- NiSc2As (space group Amm2, orthorhombic): r2SCAN unit cell volume 141.2 Å³, number of formula units Z 2
- Sn3ZnCs2Se8 (space group P212121, orthorhombic): r²SCAN+rVV10 unit cell volume (Z = 4) 1813 Å³
- CdCs2Ge3S8 (space group P212121, orthorhombic): HSE06 unit cell volume (56 atoms) 1764 Å³
- Bi4Ti (space group C2/c, monoclinic): r2SCAN unit cell volume 583.9 Å³, number of formula units Z 4
- MgYLaBaPo5 (space group Cmc21, orthorhombic): r²SCAN+rVV10 unit cell volume (36 atoms) 1303 Å³
- Ru7Al3 (space group C2/m): HSE12s unit cell volume (20 atoms) 265.1 Å³
- Sc2Y (space group R-3m, rhombohedral): r2SCAN unit cell volume (hexagonal axes) 248.3 Å³, number of formula units Z 3
- AuFeMnC (space group P2/m, monoclinic): PBEsol unit cell volume (8 atoms) 90.99 Å³